{"compound": "Heusler NbCo2Al", "method": "HSE06", "volume of the conventional unit cell (16 atoms) [Å³]": 211.3, "volume per atom [Å³]": 13.20}
{"compound": "ThPo2", "space_group": "#62", "method": "r2SCAN", "volume of the conventional unit cell [Å³]": 417.0, "number of formula units Z": 4, "volume per atom [Å³]": 34.75}
{"compound": "Cr2Ir", "space_group": "#63", "method": "optB88-vdW", "volume of the conventional unit cell [Å³]": 152.9, "number of formula units Z": 4}
{"compound": "trigonal silver fulminate (AgNCO)", "space_group": "R-3", "method": "r2SCAN+D3(BJ)", "volume of the conventional unit cell (hexagonal axes) [Å³]": 1149, "number of atoms in the cell": 72}
{"compound": "Mg3CdGeO6", "space_group": "#160", "method": "PBEsol", "volume of the conventional unit cell (hexagonal axes, 33 atoms) [Å³]": 407.8}
{"compound": "Hf2TiN", "space_group": "#65", "method": "PBEsol", "volume of the conventional unit cell (Z = 2) [Å³]": 128.5}
{"compound": "CaNiIn2", "space_group": "#63", "method": "MACE-MPA-0 (machine-learned potential)", "volume of the conventional unit cell [Å³]": 350.1, "number of atoms in the cell": 16, "volume per atom [Å³]": 21.88}
{"compound": "cubic HfV2O7", "space_group": "#205", "method": "r2SCAN+U", "volume of the conventional unit cell (Z = 4) [Å³]": 699.2}